Calculated properties

tetragonal CaMgSb (I4/mmm, tetragonal)
functional: PET-OMAD-S (machine-learned potential)
lowest optical phonon at the zone centre (negative if imaginary): 75.86 cm⁻¹
mean linear thermal expansion coefficient at 300 K: 18.71 10⁻⁶/K
mean Grüneisen parameter at 300 K: 1.622
heat capacity at constant pressure at 300 K: 73.29 J/(mol K)
entropy at 298.15 K: 107.46 J/(mol K)

rhombohedral MgAs2Te4 (R-3m, rhombohedral)
functional: r2SCAN+rVV10
vibrational entropy (50 K): 49.7 J/(mol K)
vibrational entropy (100 K): 129.5 J/(mol K)
vibrational entropy (200 K): 235.9 J/(mol K)
vibrational entropy (298 K): 302.4 J/(mol K)
vibrational entropy (600 K): 422.8 J/(mol K)
vibrational entropy (1000 K): 511.7 J/(mol K)

Ba5SnI4 (I4/m)
functional: r2SCAN+rVV10
energy above hull: 0.0 meV/atom
cohesive energy: 3.57 eV/atom
states at Fermi level: 0.43 per eV per atom
unenhanced Sommerfeld coefficient: 10.2 mJ/(mol K²)
density: 5.04 g/cm³
formation energy with spin-orbit coupling: -1.518 eV/atom

cubic MnFeCoSi (F-43m, cubic)
functional: DFT-r2SCAN
vibrational entropy (50 K): 2.0 J/(mol K)
vibrational entropy (100 K): 15.6 J/(mol K)
vibrational entropy (200 K): 54.8 J/(mol K)
vibrational entropy (298 K): 87.2 J/(mol K)
vibrational entropy (600 K): 152.0 J/(mol K)
vibrational entropy (1000 K): 201.6 J/(mol K)

Zr2NbS6 (C2/m)
functional: r2SCAN+rVV10
energy above hull: 53 meV/atom
cohesive energy: 5.69 eV/atom
states at Fermi level: 0.33 per eV per atom
unenhanced Sommerfeld coefficient: 6.93 mJ/(mol K²)
density: 3.99 g/cm³

tetragonal PaRuRh2H (P4/mmm, tetragonal)
functional: DFT-r2SCAN
energy above hull: 12 meV/atom
cohesive energy: 5.81 eV/atom
states at Fermi level: 0.55 per eV per atom
unenhanced Sommerfeld coefficient: 6.50 mJ/(mol K²)
density: 13.34 g/cm³
formation energy with spin-orbit coupling: -0.653 eV/atom

orthorhombic IrCuS4 (Cmmm, orthorhombic)
functional: PBEsol+DMFT
remark: doubtful: the run may have ended in a false, metastable or unconverged electronic or spin state
electronic heat capacity coefficient γ: 11.250 mJ/(mol K²)

CuBi
functional: DFT-r2SCAN
volume change on forming from the elements: -6.84 %
heat of formation: 16.32 kJ/mol
energy above competing phases: 16.4 kJ/mol
Young's modulus: 28.6 GPa
bulk modulus: 36 GPa
shear modulus: 10 GPa